Computed values

Formula; Space group; Functional; Remark; Total spin moment [μB/formula unit]
MnSeO4; Cmcm; r2SCAN+U; -; 0.00
Hf3Co2Cu3; P-62m; r2SCAN; -; 0.00
thallium chromium selenide (TlCr3Se5); C2/m, #12; r2SCAN; -; 9.0
Chevrel-phase GdMo6S8; -; r2SCAN; the magnetic order is undecided; 0.00
Al2Ni4ScSi2Zr2; Immm, #71; PBE; -; 0.00
Co3O7P; R3m, #160; r2SCAN+U; -; 0.00
intermetallic CaMnPb; P4/nmm, #129; r2SCAN; -; 0.00
sodium silver fluoride (NaAgF4); I4/mcm, #140; r2SCAN+rVV10; -; 0.00
HOTl; Pnma, #62; vdW-DF-cx; -; 0.00
cesium silver manganese iodide (CsAgMn2I8); R-3, #148; r2SCAN+U+rVV10; -; 8.00
intermetallic FeCu3; P4/mmm, #123; PBE; other calculations of this phase find no net moment; 2.69
titanium molybdenum nitride (TiMoN2); Pmmn, #59; r2SCAN; -; 0.00